Simulation summary

| Formula | Space group | Method | Result |
|---|---|---|---|
| Ni3Sn-type LaAl$_3$ | - | r2SCAN+D4 | cell volume V (Z = 2) 177.4 Å³ |
| Pb$_4$HgS$_4$Se | Cm, No. 8 | DFT (PBE) | unit cell volume (Z = 2) 550.4 Å³ |
| HfZr4Zn5 | P4/mmm | r2SCAN meta-GGA | unit cell volume 182.1 Å³; number of formula units Z 1 |
| Mg$_7$RuMo$_{16}$O$_{56}$ | P1, No. 1 | HSE06 hybrid DFT | volume of the conventional unit cell 1284 Å³; number of formula units Z 1 |